Crystal; Symmetry; Method; Remark; Result
Au3Fe4LaO12; Im-3, No. 204; r²SCAN+U; -; conventional cell volume (40 atoms) 445.2 Å³
NbTi2CN2; P3m1, No. 156; MACE-MPA-0 (machine-learned potential); -; conventional cell volume (Z = 1) 61.01 Å³
PtNb2; C2/m, No. 12; MACE-MPA-0 (machine-learned potential); -; "conventional cell volume 102.9 Å³; number of atoms in the cell 6; volume per atom 17.16 Å³"
InAgS2; P3m1, No. 156; r²SCAN-L; -; conventional cell volume (4 atoms) 87.35 Å³
Ca3Hf2O7; Cmc21; r2SCAN; -; conventional cell volume (Z = 4) 638.4 Å³
LiSn2; P4/mmm; PBEsol; -; "conventional cell volume 67.32 Å³; number of formula units Z 1"
ZrO5; Cmcm, No. 63; r²SCAN+D3(BJ); -; "conventional cell volume 317.6 Å³; number of atoms in the cell 24"
Pb2FeMn3F12; C2, No. 5; r2SCAN; -; "conventional cell volume 551.0 Å³; number of formula units Z 2"
Cu2Ni3Co; Pmn2_1, No. 31; r2SCAN; -; conventional cell volume (12 atoms) 130.7 Å³
MoWSeTe3; P3m1, No. 156; r²SCAN+rVV10; -; "conventional cell volume 146.7 Å³; number of atoms in the cell 6; volume per atom 24.45 Å³"
ScIr7; Fm-3m; r2SCAN; -; "conventional cell volume 465.3 Å³; number of formula units Z 4"
Al3Mg2Ge; R-3m, No. 166; r2SCAN; -; conventional cell volume (hexagonal axes, Z = 3) 328.9 Å³
TiZr4C2N3; I4/mmm, No. 139; PBEsol; -; "conventional cell volume 235.0 Å³; number of formula units Z 2"
V3TiZr2O2; Imm2, No. 44; PBEsol; -; "conventional cell volume 213.0 Å³; number of formula units Z 2"
ZnNi8; I4/mmm, No. 139; HISS; doubtful: the cell isn't fully relaxed; "conventional cell volume (Z = 2) 219.1 Å³; volume per atom 12.17 Å³"
HfWS2Se2; R3m, No. 160; LDA; -; "conventional cell volume (hexagonal axes) 352.0 Å³; number of formula units Z 3; volume per atom 19.55 Å³"